Simulation summary

r²SCAN+rVV10 gives CsTlTeSe₃ [Cmcm] a convex hull distance ΔE_hull of 88 meV atom⁻¹, a cohesion energy of 2.78 eV/atom, a volumetric mass density of 5.14 g/cm³ and a formation enthalpy with spin-orbit coupling of -0.466 eV/atom.
r²SCAN+U predicts that Na3Cu(AsO4)(CO3) [P21/m] has a convex hull distance ΔE_hull of 0.0 meV atom⁻¹ and a volumetric mass density of 3.52 g/cm³.
r²SCAN+U predicts that Ba₄Y₂Fe₂O₁₁ [Pmc2₁] has a convex hull distance ΔE_hull of 12 meV atom⁻¹ and a volumetric mass density of 5.65 g/cm³.
When Rh2S3 (Pbcn) is measured, the cohesive energy is 4.61 eV per atom and the density is 6.4 g/cm³ (orthorhombic). r2SCAN meta-GGA gives Rh₂S₃ [Pbcn] a convex hull distance ΔE_hull of 0.0 meV atom⁻¹, a cohesion energy of 4.57 eV/atom and a volumetric mass density of 6.37 g/cm³.
r2SCAN meta-GGA gives Ba3AlHO4 [Pnma] a convex hull distance ΔE_hull of 0.0 meV atom⁻¹, a cohesion energy of 5.31 eV/atom and a volumetric mass density of 5.39 g/cm³.
r²SCAN+rVV10 predicts that MgAl2Te4 [I-4] has a convex hull distance ΔE_hull of 0.0 meV atom⁻¹, a cohesion energy of 3.45 eV/atom, a volumetric mass density of 4.33 g/cm³ and a formation enthalpy with spin-orbit coupling of -0.679 eV/atom.
r2SCAN meta-GGA gives PbMgF₄ [Cmc2₁] a convex hull distance ΔE_hull of 11 meV atom⁻¹, a cohesion energy of 4.53 eV/atom, a volumetric mass density of 6.29 g/cm³ and a formation enthalpy with spin-orbit coupling of -3.124 eV/atom.
r²SCAN+rVV10 gives ThTl₂Po₃ [C2/m] a convex hull distance ΔE_hull of 0.0 meV atom⁻¹, a cohesion energy of 3.77 eV/atom, a volumetric mass density of 9.05 g/cm³ and a formation enthalpy with spin-orbit coupling of -0.592 eV/atom.